Formula  Symmetry  Method  Remark  Mean Grüneisen parameter at 300 K
AlP  No. 136  r²SCAN  doubtful  0.419